Calculated properties

formula, space group, case, method, result
purple plague (AuAl2), Fm-3m, "(110) surface, slab: large", DFT-r2SCAN, adsorption energy of H by r2SCAN -0.597 eV
Al5La2Rh3, No. 72, -, DFT-r2SCAN, adsorption energy of H by r2SCAN -0.47 eV; adsorption energy of S by r2SCAN -2.497 eV; adsorption energy of H less that of S by r2SCAN 2.03 eV
Zr3ZnN, Cmcm, "(010) surface, slab: large", DFT-r2SCAN, adsorption energy of H by r2SCAN -0.79 eV